Calculated properties

* Mg2HgSe3 (Cc): r2SCAN+rVV10 and r2SCAN (remark: signs depend on the cell's orientation) piezoelectric modulus d11 4.8 pC/N, piezoelectric modulus d12 -4.7 pC/N, piezoelectric modulus d13 -0.1 pC/N, piezoelectric modulus d15 7.4 pC/N, piezoelectric modulus d24 8.9 pC/N, piezoelectric modulus d26 -8.4 pC/N
* InNpSnCl6 (P-31c): r2SCAN+U ΔE_hull 91 meV atom⁻¹, crystal density 3.68 g/cm^3
* film of tetragonal TaAs (001) on β-WP2 (010): r2SCAN+rVV10 shortest distance across the interface 2.41 Å
* rock-salt LiF (100)/cubic CdF2 (111) heterostructure: r2SCAN+rVV10 with HSE06 band edges VBM of LiF relative to CdF2 -0.285 eV, CBM of LiF relative to CdF2 6.34 eV
* Y2FePt3Ge4 (P-4m2): r2SCAN meta-GGA ΔEf -0.8 eV atom⁻¹
* Sr3Nd4O9 (Cc): HSE06 hybrid DFT (remark: 4f levels left out) computed minimum direct band gap 5.40 eV
* LaRu2P2 (Fmmm): HSE06 hybrid DFT computed band-gap energy 0.0 eV; vs observed: LaRu2P2 (I4/mmm): band gap 0 eV (a metal, no gap)
* gamma-TiCu (P4/nmm), +1.2% biaxial strain in the (100) plane: DFT (PBEsol) lowest optical phonon frequency at Γ (imaginary shown as negative) 180.4 cm⁻¹